Calculated properties

Crystal & Space group & Method & Result \\
\hline
RuCu$_{2}$Al & Fm-3m & PW91 & cell volume V 209.2 Å³; number of atoms in the cell 16; volume per atom 13.08 Å³ \\
TaPt$_{2}$Se$_{5}$Te & Cm & rVV10 & cell volume V 422.4 Å³; number of atoms in the cell 18; volume per atom 23.47 Å³ \\
Sr2PdPt5Al4 & Cmmm & vdW-DF-cx & cell volume V 438.7 Å³; number of formula units Z 2 \\
Mo$_{5}$O$_{12}$ & Ia-3d & r2SCAN+U & cell volume V (Z = 8) 2281 Å³ \\
Hf2B3C & Imm2 & PBEsol & cell volume V 112.9 Å³; number of atoms in the cell 12 \\
CsZnScTe3 & Cmcm & r2SCAN & cell volume V 830.9 Å³; number of atoms in the cell 24 \\
α-LiAlO$_{2}$ & - & PBE & cell volume V (hexagonal axes, 12 atoms) 99.22 Å³; volume per atom 8.268 Å³ \\
MnFePt$_{2}$ & I4/mmm & r2SCAN & cell volume V 114.4 Å³; number of formula units Z 2 \\
LiAlSe2 & I-42d & HSE06 & cell volume V 370.1 Å³; number of formula units Z 4 \\
ScInO$_{3}$ & R-3 & SevenNet-l3i5+D3(BJ) (machine-learned potential) & cell volume V (hexagonal axes) 371.3 Å³; number of formula units Z 6 \\
Ba$_{2}$PdGa & R3m & rev-vdW-DF2 & cell volume V (hexagonal axes) 445.4 Å³; number of formula units Z 3 \\
SnZrGe$_{2}$O$_{8}$ & Pmm2 & PBE+D3(BJ) & cell volume V 132.1 Å³; number of formula units Z 1 \\
WS3 & P6/mmm & GFN1-xTB (tight binding) & cell volume V (12 atoms) 331.6 Å³ \\
CsAcHgSe3 & Cmcm & r2SCAN+rVV10 & cell volume V (Z = 4) 831.6 Å³ \\
Ni$_{3}$Se$_{4}$ & Fd-3m & HSE12s & cell volume V 955.7 Å³; number of atoms in the cell 56 \\
CaAl2Si2-type BaCd$_{2}$As$_{2}$ & - & r2SCAN & cell volume V (Z = 1) 138.5 Å³ \\
TlAl$_{16}$Sb$_{15}$O$_{48}$ & R3 & optB86b-vdW & cell volume V (hexagonal axes, 240 atoms) 3374 Å³ \\
SrAl4O7 & C2/c & r2SCAN & cell volume V 628.3 Å³; number of atoms in the cell 48 \\
ordered Sn$_{0.25}$Si$_{0.25}$Ge$_{0.5}$ & R3m & GFN1-xTB (tight binding) & cell volume V (hexagonal axes, 12 atoms) 304.2 Å³ \\
CaScCuTe$_{3}$ & Cmcm & r2SCAN & cell volume V 643.4 Å³; number of atoms in the cell 24 \\
Ta$_{2}$Cr$_{2}$C$_{3}$ & C2/m & r2SCAN & cell volume V 154.8 Å³; number of atoms in the cell 14 \\
BaCuSF & P4/nmm & vdW-DF-cx & cell volume V 147.5 Å³; number of atoms in the cell 8 \\
Ni$_{3}$InN & Pm-3m & PET-OMat-S (machine-learned potential) & cell volume V (Z = 1) 57.79 Å³ \\
Co$_{4}$CuAl$_{3}$ & R-3m & PBEsol & cell volume V (hexagonal axes, 24 atoms) 266.7 Å³ \\